Calculated properties

r2SCAN meta-GGA run on Na₂(BH₄)Br [No. 160] finished: cell volume V (hexagonal axes, 24 atoms) = 320.2 Å³
HSE06 hybrid DFT run on Na₂LiCa₆N₃Te₃ [No. 12] finished: cell volume V = 647.2 Å³, number of formula units Z = 2
DFT (PBE) run on Co₄CuSi₇ [No. 215] finished: cell volume V (Z = 1) = 155.6 Å³, volume per atom = 12.97 Å³
DFT-LDA run on Mg3Zn3S2Se2Te2 [P1] finished: cell volume V = 293.5 Å³, number of formula units Z = 1
r2SCAN meta-GGA run on Cu₆ZrWS₈ [No. 216] finished: cell volume V (64 atoms) = 1329 Å³
r2SCAN meta-GGA run on double perovskite Ca₂CoTeO₆ (remark: doubtful: the cell isn't fully relaxed) finished: cell volume V (Z = 2) = 234.8 Å³, volume per atom = 11.74 Å³
rev-vdW-DF2 run on ZrGeTe₄ [No. 36] finished: cell volume V (Z = 4) = 710.4 Å³
r2SCAN meta-GGA run on K₂SrZn₂O₄ [No. 12] finished: cell volume V (18 atoms) = 303.3 Å³
OFR2 run on MgAu₂AgAl₂ [No. 164] finished: cell volume V (Z = 1) = 99.00 Å³, volume per atom = 16.50 Å³
r2SCAN+SOC run on TaRu₂In [No. 123] finished: cell volume V = 64.31 Å³, number of atoms in the cell = 4
r2SCAN meta-GGA run on RaUO₄ [No. 57] finished: cell volume V = 406.3 Å³, number of formula units Z = 4
vdW-DF2 run on Sn₂GePb [No. 115] finished: cell volume V (4 atoms) = 158.8 Å³, volume per atom = 39.71 Å³
rev-vdW-DF2 run on BaZnAlSi₂ [No. 119] finished: cell volume V = 212.7 Å³, number of atoms in the cell = 10, volume per atom = 21.27 Å³
EAM (force field) run on Fe2Ni3 [C2/m] finished: cell volume V = 106.0 Å³, number of atoms in the cell = 10, volume per atom = 10.60 Å³
r2SCAN+rVV10 run on RbEu2Br5 [I4/mcm] finished: cell volume V (Z = 4) = 1001 Å³
r2SCAN meta-GGA run on WPt [No. 51] finished: cell volume V (4 atoms) = 61.23 Å³